According to r2SCAN+rVV10, triclinic C16H11Cl2CuN3O2 (space group #2) has an energy above the ground-state hull of 270 meV/atom, a cohesive energy Ec of 5.18 eV per atom and a calculated density of 1.85 g cm⁻³.